DFT results

| Formula | Symmetry | Functional | Result |
|---|---|---|---|
| Y4CS | P2/m | r2SCAN | electrons per atom (filled shells, Y 4d) 2.0; band centre from the Fermi level (filled shells, Y 4d) -1.98 eV; electrons per atom (filled shells, C 2p) 3.3; band centre from the Fermi level (filled shells, C 2p) -2.30 eV; electrons per atom (filled shells, S 3p) 4.6; band centre from the Fermi level (filled shells, S 3p) -5.12 eV |
| intermetallic ZrCoAl | Pnma | r2SCAN | electrons per atom (filled shells, Zr 4d) 3.1; band centre from the Fermi level (filled shells, Zr 4d) -2.36 eV; electrons per atom (filled shells, Co 3d) 8.0; band centre from the Fermi level (filled shells, Co 3d) -1.82 eV; electrons per atom (filled shells, Al 3p) 2.4; band centre from the Fermi level (filled shells, Al 3p) -3.11 eV |
| C9H4MnN2O4 | P21/c | r²SCAN+rVV10 | electrons per atom (filled shells, Mn 3d) 5.2; band centre from the valence band top (filled shells, Mn 3d) -1.96 eV; electrons per atom (filled shells, C 2p) 2.3; band centre from the valence band top (filled shells, C 2p) -5.89 eV; electrons per atom (filled shells, O 2p) 4.7; band centre from the valence band top (filled shells, O 2p) -4.67 eV |
| V6O5F19 | P1 | r²SCAN+U+rVV10 | electrons per atom (filled shells, V 3d) 2.7; band centre from the valence band top (filled shells, V 3d) -4.66 eV; electrons per atom (filled shells, O 2p) 4.5; band centre from the valence band top (filled shells, O 2p) -3.38 eV; electrons per atom (filled shells, F 2p) 5.4; band centre from the valence band top (filled shells, F 2p) -3.72 eV |